With PBEsol+DMFT, we obtain for a sheet of NbGeTe4 (Cmc21) (1 layer) a Sommerfeld coefficient γ of 11.142 mJ/(mol K²).

With r2SCAN meta-GGA, we obtain for Ca3RhIn intermetallic (Fmmm, orthorhombic) a hull distance of 45 meV/atom, a cohesive energy of 3.24 eV atom⁻¹, a total DOS at the Fermi energy of 0.59 per eV per atom, a band value of the electronic specific heat coefficient of 6.95 mJ/(mol K²) and a D_calc of 4.16 g/cm3.

With r2SCAN meta-GGA, we obtain for HfTiNbPt intermetallic (P4mm, tetragonal) a hull distance of 108 meV/atom, a cohesive energy of 6.35 eV atom⁻¹, a total DOS at the Fermi energy of 0.77 per eV per atom, a band value of the electronic specific heat coefficient of 7.28 mJ/(mol K²), a D_calc of 12.13 g/cm3 and an energy of formation including the spin-orbit interaction of -0.554 eV atom⁻¹.

With r2SCAN+rVV10, we obtain for CoTeS (P3m1, trigonal) a hull distance of 137 meV/atom, a cohesive energy of 3.76 eV atom⁻¹, a total DOS at the Fermi energy of 0.46 per eV per atom, a band value of the electronic specific heat coefficient of 3.24 mJ/(mol K²), a D_calc of 6.47 g/cm3 and an energy of formation including the spin-orbit interaction of -0.237 eV atom⁻¹.

Calculations on Ni3Ga7 with Fe on 2 of 6 Ni sites with r2SCAN meta-GGA (remark: it fails the test of stability) yield a volume change on formation from the elements of -10.44 %, an enthalpy of formation from the elements of -0.1643 eV/atom and an E(compound) − E(competing phases) of 0.0906 eV/atom.

With r2SCAN meta-GGA, we obtain for MgAg2Ga2 intermetallic (R-3m, rhombohedral) a hull distance of 98 meV/atom, a cohesive energy of 2.63 eV atom⁻¹, a total DOS at the Fermi energy of 0.27 per eV per atom, a band value of the electronic specific heat coefficient of 3.20 mJ/(mol K²) and a D_calc of 7.10 g/cm3.

With r2SCAN meta-GGA, we obtain for lanthanum scandium palladium germanide (LaScPd2Ge2) (P-3m1, trigonal) a hull distance of 0.0 meV/atom, a cohesive energy of 5.00 eV atom⁻¹, a total DOS at the Fermi energy of 0.35 per eV per atom, a band value of the electronic specific heat coefficient of 4.98 mJ/(mol K²) and a D_calc of 7.52 g/cm3.

Calculations on calcium lanthanum telluride (CaLa2Te4) (P2/m, monoclinic) with r2SCAN+rVV10 yield a vibrational entropy S_vib at T = 50 K of 56.0 J/(mol K), a vibrational entropy S_vib at T = 100 K of 139.3 J/(mol K), a vibrational entropy S_vib at T = 200 K of 247.8 J/(mol K), a vibrational entropy S_vib at T = 298 K of 315.0 J/(mol K), a vibrational entropy S_vib at T = 600 K of 436.1 J/(mol K) and a vibrational entropy S_vib at T = 1000 K of 525.0 J/(mol K).